{"formula": "Sc7Bi", "sg": "Fm-3m", "xc": "r2SCAN meta-GGA", "volume-normalised absorption cross-section of a small spherical particle in water over 400–700 nm [μm²/μm³]": 23, "volume-normalised absorption cross-section of a small spherical particle in water over 700–1350 nm [μm²/μm³]": 5.8}
{"formula": "AlCuRu2Sc4", "sg": "R-3m", "xc": "r2SCAN meta-GGA", "volume-normalised absorption cross-section of a small spherical particle in water over 400–700 nm [μm²/μm³]": 15, "volume-normalised absorption cross-section of a small spherical particle in water over 700–1350 nm [μm²/μm³]": 8.3}
{"formula": "Al3CuGa2Y3", "sg": "P-62m", "xc": "r2SCAN meta-GGA", "volume-normalised absorption cross-section of a small spherical particle in water over 400–700 nm [μm²/μm³]": 14, "volume-normalised absorption cross-section of a small spherical particle in water over 700–1350 nm [μm²/μm³]": 4.9}
{"formula": "Ag3Mg4Pd", "sg": "P4/mmm", "xc": "r2SCAN meta-GGA", "volume-normalised absorption cross-section of a small spherical particle in water over 400–700 nm [μm²/μm³]": 18, "volume-normalised absorption cross-section of a small spherical particle in water over 700–1350 nm [μm²/μm³]": 1.9}
{"formula": "Ba2Bi4In2Y", "sg": "C2/m", "xc": "r²SCAN+rVV10", "volume-normalised absorption cross-section of a small spherical particle in water over 400–700 nm [μm²/μm³]": 12, "volume-normalised absorption cross-section of a small spherical particle in water over 700–1350 nm [μm²/μm³]": 5.6}
{"formula": "NbMnRu2", "sg": "Fm-3m", "xc": "r2SCAN meta-GGA", "volume-normalised absorption cross-section of a small spherical particle in water over 400–700 nm [μm²/μm³]": 7.2, "volume-normalised absorption cross-section of a small spherical particle in water over 700–1350 nm [μm²/μm³]": 3.4}
{"formula": "InRu2Zr", "sg": "Fm-3m", "xc": "r2SCAN meta-GGA", "volume-normalised absorption cross-section of a small spherical particle in water over 400–700 nm [μm²/μm³]": 9.5, "volume-normalised absorption cross-section of a small spherical particle in water over 700–1350 nm [μm²/μm³]": 5.8}
{"formula": "AuGe2Te2", "sg": "C2/c", "xc": "r²SCAN+rVV10", "volume-normalised absorption cross-section of a small spherical particle in water over 400–700 nm [μm²/μm³]": 12, "volume-normalised absorption cross-section of a small spherical particle in water over 700–1350 nm [μm²/μm³]": 5.6}
{"formula": "Ag6O8SeSi", "sg": "I41/amd", "xc": "r2SCAN meta-GGA", "volume-normalised absorption cross-section of a small spherical particle in water over 400–700 nm [μm²/μm³]": 4.9, "volume-normalised absorption cross-section of a small spherical particle in water over 700–1350 nm [μm²/μm³]": 1.3}
{"formula": "Ag2Ca3Pd", "sg": "Cmmm", "xc": "r2SCAN meta-GGA", "volume-normalised absorption cross-section of a small spherical particle in water over 400–700 nm [μm²/μm³]": 47, "volume-normalised absorption cross-section of a small spherical particle in water over 700–1350 nm [μm²/μm³]": 5.0}
{"formula": "Au7Ca3Si4", "sg": "C2/m", "xc": "r2SCAN meta-GGA", "volume-normalised absorption cross-section of a small spherical particle in water over 400–700 nm [μm²/μm³]": 15, "volume-normalised absorption cross-section of a small spherical particle in water over 700–1350 nm [μm²/μm³]": 6.6}
{"formula": "GeP3Y4", "sg": "Pm-3m", "xc": "r2SCAN meta-GGA", "volume-normalised absorption cross-section of a small spherical particle in water over 400–700 nm [μm²/μm³]": 16, "volume-normalised absorption cross-section of a small spherical particle in water over 700–1350 nm [μm²/μm³]": 12}